H as an interstitial at the interface of WSi2(110) on Si(111), 0.49×10¹⁴ per cm² by r2SCAN (remark: another sort of site lies lower; a nearly equal site gives another shift; an idealized interface; this method failed its lab check) -> Schottky barrier height change for electrons relative to the clean interface -0.07 eV